compound & space group & method & result \\
\hline
lanthanum silicide LaSi & Cmcm & r2SCAN & unit cell volume (Z = 4) 207.4 Å³ \\
C17H16BrClN2Pt & P-1 & r2SCAN+rVV10 & unit cell volume (Z = 2) 817.8 Å³ \\
sodium neodymium selenide NaNdSe2 & R-3m & r2SCAN+rVV10 & unit cell volume (hexagonal axes, 12 atoms) 322.6 Å³; volume per atom 26.88 Å³ \\
Pt3S2Se2Te2 & P3m1 & rVV10 & unit cell volume (Z = 1) 200.1 Å³ \\
lanthanum gallium oxide LaGaO3 & Pm-3m & BEEF-vdW & unit cell volume 60.53 Å³; number of atoms in the cell 5 \\
intermetallic SrMgAu11 & C2/m & r2SCAN & unit cell volume 501.3 Å³; number of atoms in the cell 26 \\
hafnium niobium nitride HfNb3N4 & Imm2 & PBE & unit cell volume (Z = 2) 175.3 Å³; volume per atom 10.96 Å³ \\
Y2NiAu & Amm2 & r2SCAN & unit cell volume (8 atoms) 176.6 Å³ \\
Sn5OS4 & I4/mmm & LDA & unit cell volume (20 atoms) 431.6 Å³ \\
Ga3Al2AsSb4 & R3m & PET-MAD-S 1.6 (machine-learned potential) & unit cell volume (hexagonal axes, 30 atoms) 839.0 Å³ \\
Mg4Cu4S5Se3 & R3m & PBEsol & unit cell volume (hexagonal axes) 994.1 Å³; number of formula units Z 3; volume per atom 20.71 Å³ \\
copper gold bromide CuAuBr2 & P3m1 & PBE+D3(BJ) & unit cell volume (8 atoms) 183.5 Å³ \\
Ti2SiGe & C2/m & PBEsol & unit cell volume 119.1 Å³; number of formula units Z 2 \\
NaGaGeO4 & I-4 & r2SCAN & unit cell volume 199.2 Å³; number of atoms in the cell 14 \\
barium cobalt ruthenium oxide Ba2CoRuO6 & Cm & r2SCAN+U & unit cell volume (60 atoms) 799.8 Å³; volume per atom 13.33 Å³ \\
Cu2SiS3 & Cmc21 & SevenNet-0 (machine-learned potential) & unit cell volume 426.8 Å³; number of atoms in the cell 24; volume per atom 17.78 Å³ \\
Co7Pt & Fm-3m & PBEsol & unit cell volume (32 atoms) 358.2 Å³ \\
Rb2MnSnS4 & I-42m & HSE06 & unit cell volume (Z = 2) 441.5 Å³ \\
Ba2Ti2N3F3 & P-4m2 & PBE & unit cell volume 142.1 Å³; number of formula units Z 1 \\
titanium copper telluride Ti6CuTe2 & P-62m & r2SCAN & unit cell volume 158.4 Å³; number of formula units Z 1 \\
Ga2PN & P4/mmm & r2SCAN & unit cell volume (4 atoms) 53.28 Å³ \\
intermetallic Ni5AgIn9 & P31m & r2SCAN & unit cell volume (15 atoms) 274.4 Å³; volume per atom 18.29 Å³ \\
cadmium zinc oxide CdZnO2 & P-4m2 & r2SCAN+D3(BJ)-ATM & unit cell volume 55.04 Å³; number of atoms in the cell 4 \\
intermetallic TiRu3Al2 & Cmmm & HSE06 & unit cell volume 161.7 Å³; number of formula units Z 2 \\